crystal, symmetry, system, functional, remark, result
Ba2BiInO6, R-3, -, G0W0 with the Wannier-Mott model (from r2SCAN), with the Wannier-Mott model standing in for that equation, computed E_g^opt (G0W0+BSE) 1.35 eV
GeS2, "I-42d, tetragonal", -, r²SCAN, -, computed smallest valence-to-conduction band separation at the same k-point 3.14 eV
LiCaSb, P63mc, -, PBEsol, -, computed band gap 0.22 eV
Sr2HoRuO6, "P2_1/c, monoclinic", -, r²SCAN, -, ρ 6.57 g cm⁻³; energy relative to competing phases -30 meV/atom
ordered Na0.5Li2.5Sn, "R3m, rhombohedral", "wavelength: 633, thickness: 10", PBEsol, -, "plasma energy (minimum over polarisation directions) 4.34 eV; principal plasma energy ratio ħω_p,mid/ħω_p,max 1; optical transmission window width above the lowest-energy plasmon 0.00 eV; reflectivity at 633 nm 10 %; −ε_1/ε_2 at 633 nm 0.00; CIELAB lightness 59"
Ga4N3P, "P-43m, cubic", -, r²SCAN, -, lowest zone-centre optic mode frequency (negative when imaginary) 157.9 cm^-1
RbPbSnTe2Cl, Pmn21, -, a search for surface states (r2SCAN), -, computed part of the energy gap E_g taken up by surface states 0.00 eV; computed in-gap extent of occupied surface states above the bulk VBM 0.00 eV; computed energy depth to which empty surface states extend into the bandgap 0.00 eV
YRhAl, "Pnma, orthorhombic", -, r²SCAN, -, ρ 6.35 g cm⁻³; cohesive energy per atom 5.34 eV per atom; total density of states (TDOS) at E_F 0.548 per eV per atom